Q: What does r2SCAN meta-GGA give for Ti4Mo3Pt (space group Pmmm)?
A: The volume of the conventional unit cell is 124.6 Å³ and the number of atoms in the cell is 8.

Q: What does r2SCAN meta-GGA give for CoAlSi (space group P21/m)?
A: The volume of the conventional unit cell (Z = 2) is 80.34 Å³.

Q: What does r2SCAN meta-GGA give for elemental tantalum (space group No. 194)?
A: The volume of the conventional unit cell is 222.7 Å³, the number of atoms in the cell is 12 and the volume per atom is 18.56 Å³.

Task: estimate the PET-OMAD-S (machine-learned potential) result for AlGaZn2Ca (space group No. 119).
Answer: volume of the conventional unit cell (10 atoms) 184.3 Å³

Task: estimate the r2SCAN meta-GGA result for Pb2Cd2SSe2Te (space group No. 38).
Answer: volume of the conventional unit cell 518.8 Å³ and number of formula units Z 2

Q: What does MACE-MPA-0 (machine-learned potential) give for AlCu5NiRu (space group No. 25)?
A: The volume of the conventional unit cell is 98.76 Å³ and the number of formula units Z is 1.

Task: estimate the r²SCAN+U result for CaMn4O8 (space group P-1).
Answer: volume of the conventional unit cell 168.5 Å³, number of atoms in the cell 13 and volume per atom 12.96 Å³

Task: estimate the r2SCAN meta-GGA result for spinel zinc indate.
Answer: volume of the conventional unit cell (56 atoms) 711.8 Å³

Task: estimate the HSE06 hybrid DFT result for CsRb2NbSe3Te (space group Cm).
Answer: volume of the conventional unit cell (Z = 2) 653.0 Å³

Q: What does GGA-PBEsol give for Pt3IrSi4 (space group No. 6)?
A: The volume of the conventional unit cell (8 atoms) is 116.8 Å³.

Task: estimate the PET-OMat-S (machine-learned potential) result for Ag2SbInTe4 (space group No. 5).
Answer: volume of the conventional unit cell (16 atoms) 586.7 Å³ and volume per atom 36.67 Å³

Task: estimate the PET-MAD-S 1.6 (machine-learned potential) result for Rb2K2Zn2SiGe (space group Cm).
Answer: volume of the conventional unit cell 524.1 Å³ and number of atoms in the cell 16

Q: What does WC give for YRbS2 (space group No. 166)?
A: The volume of the conventional unit cell (hexagonal axes) is 319.2 Å³ and the number of formula units Z is 3.

Task: estimate the HSE06+D3 result for ZnC3H9P2O6N·H2O (space group No. 2).
Answer: volume of the conventional unit cell 449.0 Å³ and number of formula units Z 2

Task: estimate the HSE06 hybrid DFT result for SnMn2Li3As (space group No. 99).
Answer: volume of the conventional unit cell (7 atoms) 127.8 Å³

Q: What does SOGGA give for Al4NP3 (space group No. 8)?
A: The volume of the conventional unit cell (16 atoms) is 277.1 Å³.

Q: What does PET-OMat-S (machine-learned potential) give for Ga2In3P4Sb (space group No. 160)?
A: The volume of the conventional unit cell (hexagonal axes) is 775.8 Å³ and the number of formula units Z is 3.

Task: estimate the r2SCAN meta-GGA result for Hf2ZrC3 (space group P2/m).
Answer: volume of the conventional unit cell 151.8 Å³ and number of formula units Z 2

Q: What does rigid-ion Morse (force field) give for CoNiO2 (space group No. 166)?
A: The volume of the conventional unit cell (hexagonal axes, Z = 3) is 158.6 Å³.

Task: estimate the r2SCAN meta-GGA result for GaScO2 (space group No. 11).
Answer: volume of the conventional unit cell (8 atoms) 117.6 Å³

Q: What does r2SCAN meta-GGA give for RbBiNb4O12 (space group R3)?
A: The volume of the conventional unit cell (hexagonal axes) is 759.2 Å³ and the number of formula units Z is 3.

Q: What does SevenNet-0+D3(BJ) (machine-learned potential) give for C7H4BrNS (space group P21)?
A: The volume of the conventional unit cell (28 atoms) is 338.9 Å³.

Task: estimate the GGA-PBEsol result for CsRbAuInCl6 (space group F-43m).
Answer: volume of the conventional unit cell 1112 Å³ and number of formula units Z 4

Task: estimate the r2SCAN meta-GGA result for Eu3BN2Cl3 (space group C2).
Answer: volume of the conventional unit cell (Z = 2) 408.1 Å³